{"compound": "LiBa2NpO6", "space_group": "C2/m", "method": "r2SCAN meta-GGA", "Vzz(Li) [×10²¹ V/m²]": 0.005, "EFG asymmetry parameter η at the Li site": 0.08, "magnitude of the Li quadrupole coupling constant [MHz]": 0.0050, "Li NQR frequency ν_NQR (highest line) [MHz]": 0.0025, "Vzz(Ba) [×10²¹ V/m²]": -0.96, "EFG asymmetry parameter η at the Ba site": 0.73}
{"compound": "Ca5SnTe6 (10-1)", "space_group": "C2/m, no. 12", "system": "top layer Ca5SnTe6, then Ca5SnTe6, from the bulk band edges", "method": "r2SCAN+rVV10", "surface electron affinity [eV]": 2.7}
{"compound": "MgSiAsP", "space_group": "I212121, no. 24", "method": "r2SCAN meta-GGA", "pressure coefficient of the highest-frequency mode [cm-1/GPa]": 9.2, "mode gamma of the highest-energy phonon": 1.42, "min. Grüneisen γ (modes ≥ 50 cm-1)": -1.4, "bulk modulus [GPa]": 71}
{"compound": "SrCd2Si2", "space_group": "I4/mmm, no. 139", "method": "DFT-LDA", "near-Fermi-level density of states (DOS, window half-width ≈ 0.2 eV) [states/eV per atom]": 0.255}
{"compound": "Nb5GaSb2 (110)", "space_group": "I4/mcm, no. 140", "method": "r2SCAN meta-GGA", "WF [eV]": 4.3}
{"compound": "CuHgMn2O6", "space_group": "C2/m", "method": "Boltzmann equation in the hybrid HSE06", "remark": "without scattering by spins", "ratio of maximum to minimum directional lattice thermal conductivity at 300 K from the Boltzmann transport equation with HSE06": 6.12, "phonon thermal conductivity κph in the direction where it is lowest, from the Boltzmann equation with HSE06 at 300 K [W/m-K]": 7.76, "HSE06-BTE ⟨κl⟩ at 300 K [W/m-K]": 26.39, "HSE06 mean lattice thermal conductivity κ_lat at 300 K including boundary scattering in 20 nm grains [W/m-K]": 7.25}
{"compound": "Ba3Ge4Ta6O26", "space_group": "P-62m, no. 189", "system": "ion: O, by: vacancy, charge: 0, directions: 3", "method": "r2SCAN (on a learned potential's structures, which DFT didn't relax again where its forces were small, with any size correction from that potential's own relaxations)", "energy barrier for vacancy-mediated O migration in three dimensions (neutral cell) [eV]": 3.80}
{"compound": "C3H9AsN6O4", "space_group": "P-1", "method": "r2SCAN+rVV10", "hole effective mass at 3° from the normal to the bc plane [m0]": 4.7, "effective mass of holes at 12° to the ac-plane normal [m0]": 20}
{"compound": "Ca2CuSn", "space_group": "P4/mmm, no. 123", "method": "r2SCAN meta-GGA", "absorptive part of the interband relative permittivity at 3 eV": 8.7, "absorptive part of the interband relative permittivity at 5 eV": 4.7}
{"compound": "CuAl2PN4", "space_group": "Pmn21, no. 31", "method": "HSE06 hybrid DFT", "calculated lowest direct bandgap [eV]": 4.16}
{"compound": "Au3Ge5P6", "space_group": "I-43m, no. 217", "system": "temperature: 900, bands: hse06, carriers: electrons, doping: 19", "method": "strained cells' levels (r2SCAN, without spin-orbit coupling)", "deformation potential Ξ of the conduction band [eV]": 2.0}
{"compound": "LiPa2Os4Sn", "space_group": "P4/mmm, no. 123", "method": "r2SCAN meta-GGA", "volume per atom [Å3/atom]": 18}
{"compound": "a-Al0.6Bi0.4O1.5", "method": "r2SCAN+rVV10", "remark": "a learned potential made the glass", "mass density [g/cc]": 5.945, "E [GPa]": 82.5, "average cation coordination number": 4.76, "bond length (mean) [Å]": 2.023, "formation energy per atom [eV/atom]": -2.46}
{"compound": "Ta2Pd9Ag", "space_group": "P4/mmm", "method": "r2SCAN meta-GGA", "Ta 5d PDOS at EF (states/eV/Ta atom)": 0.35, "Pd 4d PDOS at EF (states/eV/Pd atom)": 0.10, "Ag 4d PDOS at EF (states/eV/Ag atom)": 0.12}
{"compound": "Y2RuAl", "space_group": "P4/mmm, no. 123", "method": "GGA-PBEsol", "bulk modulus B0 [GPa]": 87}
{"compound": "P-3m1 SnS2(0001)/R-3m Bi2Te2Se(0001) heterointerface", "method": "r2SCAN+rVV10 with HSE06 band edges", "VBO (SnS2 relative to Bi2Te2Se) [eV]": -1.82}
{"compound": "Tl2MnBr2Cl2", "space_group": "C2/m, no. 12", "method": "r2SCAN+U+rVV10", "Mn-projected spin moment magnitude from a calculation with spin-orbit coupling [Bohr magnetons]": 4.43}
{"compound": "ilmenite-type LiAsO3", "space_group": "R-3", "system": "at 600 K", "method": "r2SCAN meta-GGA", "phonon thermal conductivity [W/m-K]": 9.1, "κ_lat without phonon-isotope scattering [W/m-K]": 9.1, "κL at 100 nm grain size [W/m-K]": 6.9, "lattice thermal diffusivity [mm²/s]": 2.3, "constant-volume heat capacity [MJ/(m³ K)]": 3.92, "heat-capacity-weighted mean anharmonic linewidth relative to frequency (%)": 4.0}
{"compound": "ordered Ba0.5Sr0.5CaOTe", "space_group": "P3m1, no. 156", "system": "(0001) biaxial strain, ε = +3.6%", "method": "CHGNet 0.3.0 (machine-learned potential)", "volume per atom [Å3/atom]": 31}
{"compound": "a-SnO2-ZrO2-ZnO (30 mol% ZrO2 and 6 mol% ZnO, balance SnO2)", "method": "r2SCAN+rVV10", "remark": "a learned potential made the glass; this method failed its lab check; its conductivities tend to be low", "κAF(300 K) [W/m-K]": 0.859, "thermal diffusivity at 300 K [mm²/s]": 0.351}
{"compound": "Sr2CaMg2", "space_group": "P4/mbm, no. 127", "method": "r2SCAN meta-GGA", "shear modulus μ [GPa]": 8.6, "E [GPa]": 22.6, "Poisson's ratio (μ)": 0.31, "ρ [g/cc]": 2.16, "hydrostatic bulk modulus [GPa]": 19.8, "universal anisotropy index A^U": 3.2}
{"compound": "CaYZn3", "space_group": "Cmcm, no. 63", "method": "r2SCAN meta-GGA", "g(EF) [per eV per atom]": 0.75}
{"compound": "Cs3PrPm2S6", "space_group": "C2/m, no. 12", "method": "HSE06 hybrid DFT", "remark": "4f levels left out", "calculated bandgap [eV]": 3.0}
{"compound": "CaAgAl3", "space_group": "I4mm, no. 107", "method": "r2SCAN meta-GGA", "g(EF) [per eV per atom]": 0.38}